cubic double perovskite strontium aluminum niobate, nitrogen at the oxygen position; r²SCAN with HSE06 band edges; emission width at 300 K (electron capture at charge 0) 0.70 eV
vacancy-ordered double perovskite cesium hexaiodotellurate(IV), strontium at the cesium position; r²SCAN+rVV10 with HSE06 band edges (remark: further charges may be stable); emission width at 300 K (hole capture at charge 0) 0.42 eV
La2Zr2O7 (C2/m), Zr on La's site; r²SCAN with HSE06 band edges (remark: further charges may be stable); emission width at 300 K (hole capture at charge 0) 0.69 eV
AlAuSe2 (Ibam), vacancy on the aluminum sublattice; r²SCAN+rVV10 with HSE06 band edges; emission width at 300 K (electron capture at charge -2) 0.29 eV
Sr2GaTaO6 (strontium gallium tantalate) (I4/m), gallium antisite on the tantalum site; r²SCAN with HSE06 band edges; emission width at 300 K (electron capture at charge -1) 0.62 eV
α-iron tetraphosphide, oxygen at the phosphorus position, reduced coordinates (0.35, 0.11, 0.15), position 4e; r²SCAN with HSE06 band edges; emission width at 300 K (hole capture at charge 0) 0.19 eV
double perovskite NbTmBa2O6, titanium at the niobium position; r²SCAN with HSE06 band edges; emission width at 300 K (electron capture at charge 0) 0.67 eV
3C-SiC (F-43m), Sc on Si's site; hybrid DFT (HSE06) (remark: further charges may be stable); emission width at 300 K (electron capture at charge 0) 0.49 eV
1:2 ordered perovskite barium magnesium tantalum oxide, titanium at the tantalum position; r²SCAN with HSE06 band edges; emission width at 300 K (electron capture at charge 0) 0.69 eV
Dy2O3 (Ia-3), interstitial W; hybrid DFT (HSE06) (remark: further charges may be stable); emission width at 300 K (hole capture at charge +2) 0.61 eV
Li4GeO4 (lithium orthogermanate) (Cmcm), fluorine at the oxygen position, 8f site, fractional coordinates 0, 0.2, 0.51; r²SCAN with HSE06 band edges; emission width at 300 K (hole capture at charge 0) 0.90 eV
rhombohedral SbI3 (R-3), Cr on Sb's site; r²SCAN+rVV10 with HSE06 band edges; emission width at 300 K (hole capture at charge -1) 0.41 eV